DFT results

According to r2SCAN, RhPt6Au [P4/mmm] has an absorption cross section per particle volume (C_abs/V) for a small sphere immersed in water, 400 to 700 nm of 12 μm²/μm³ and an absorption cross section per particle volume (C_abs/V) for a small sphere immersed in water, 700 to 1350 nm of 2.1 μm²/μm³.
At the r2SCAN level, HoCo2B2 [I4/mmm] shows an absorption cross section per particle volume (C_abs/V) for a small sphere immersed in water, 400 to 700 nm of 20 μm²/μm³ and an absorption cross section per particle volume (C_abs/V) for a small sphere immersed in water, 700 to 1350 nm of 6.3 μm²/μm³.
According to r2SCAN, Sr2Zn7In [P-4m2] has an absorption cross section per particle volume (C_abs/V) for a small sphere immersed in water, 400 to 700 nm of 24 μm²/μm³ and an absorption cross section per particle volume (C_abs/V) for a small sphere immersed in water, 700 to 1350 nm of 4.4 μm²/μm³.
According to r2SCAN, Ba2PtGe3 [Fmmm] has an absorption cross section per particle volume (C_abs/V) for a small sphere immersed in water, 400 to 700 nm of 15 μm²/μm³ and an absorption cross section per particle volume (C_abs/V) for a small sphere immersed in water, 700 to 1350 nm of 6.7 μm²/μm³.
According to r2SCAN, Mg4Ag2Zn2Ga [P-1] has an absorption cross section per particle volume (C_abs/V) for a small sphere immersed in water, 400 to 700 nm of 8.8 μm²/μm³ and an absorption cross section per particle volume (C_abs/V) for a small sphere immersed in water, 700 to 1350 nm of 2.5 μm²/μm³.
At the r2SCAN level, RhPdZnSn [I-4m2] shows an absorption cross section per particle volume (C_abs/V) for a small sphere immersed in water, 400 to 700 nm of 19 μm²/μm³ and an absorption cross section per particle volume (C_abs/V) for a small sphere immersed in water, 700 to 1350 nm of 8.3 μm²/μm³.
According to r2SCAN, Ca2MgAu4Si3 [P-4m2] has an absorption cross section per particle volume (C_abs/V) for a small sphere immersed in water, 400 to 700 nm of 21 μm²/μm³ and an absorption cross section per particle volume (C_abs/V) for a small sphere immersed in water, 700 to 1350 nm of 7.5 μm²/μm³.
According to r2SCAN, ScIn2 [Cmmm] has an absorption cross section per particle volume (C_abs/V) for a small sphere immersed in water, 400 to 700 nm of 14 μm²/μm³ and an absorption cross section per particle volume (C_abs/V) for a small sphere immersed in water, 700 to 1350 nm of 4.5 μm²/μm³.
According to r2SCAN, Hf6AuIn [Pm-3] has an absorption cross section per particle volume (C_abs/V) for a small sphere immersed in water, 400 to 700 nm of 17 μm²/μm³ and an absorption cross section per particle volume (C_abs/V) for a small sphere immersed in water, 700 to 1350 nm of 3.4 μm²/μm³.
At the r2SCAN level, Sc3GaO [C2/m] shows an absorption cross section per particle volume (C_abs/V) for a small sphere immersed in water, 400 to 700 nm of 20 μm²/μm³ and an absorption cross section per particle volume (C_abs/V) for a small sphere immersed in water, 700 to 1350 nm of 6.3 μm²/μm³.
At the r2SCAN level, Ag2AuZn5 [I4/mmm] shows an absorption cross section per particle volume (C_abs/V) for a small sphere immersed in water, 400 to 700 nm of 14 μm²/μm³ and an absorption cross section per particle volume (C_abs/V) for a small sphere immersed in water, 700 to 1350 nm of 2.5 μm²/μm³.
At the r²SCAN+rVV10 level, La6IrP2S3 [C2/m] shows an absorption cross section per particle volume (C_abs/V) for a small sphere immersed in water, 400 to 700 nm of 9.0 μm²/μm³ and an absorption cross section per particle volume (C_abs/V) for a small sphere immersed in water, 700 to 1350 nm of 16 μm²/μm³.
At the r2SCAN level, Pd7InSn2 [I4/mmm] shows an absorption cross section per particle volume (C_abs/V) for a small sphere immersed in water, 400 to 700 nm of 21 μm²/μm³ and an absorption cross section per particle volume (C_abs/V) for a small sphere immersed in water, 700 to 1350 nm of 4.9 μm²/μm³.
According to r²SCAN+rVV10, Ca2InSbAs [P21/m] has an absorption cross section per particle volume (C_abs/V) for a small sphere immersed in water, 400 to 700 nm of 21 μm²/μm³ and an absorption cross section per particle volume (C_abs/V) for a small sphere immersed in water, 700 to 1350 nm of 5.6 μm²/μm³.
At the r2SCAN level, Pd8InTe2 [C2/m] shows an absorption cross section per particle volume (C_abs/V) for a small sphere immersed in water, 400 to 700 nm of 19 μm²/μm³ and an absorption cross section per particle volume (C_abs/V) for a small sphere immersed in water, 700 to 1350 nm of 4.1 μm²/μm³.
According to r2SCAN, Sc2PtZn [P4/mmm] has an absorption cross section per particle volume (C_abs/V) for a small sphere immersed in water, 400 to 700 nm of 24 μm²/μm³ and an absorption cross section per particle volume (C_abs/V) for a small sphere immersed in water, 700 to 1350 nm of 7.2 μm²/μm³.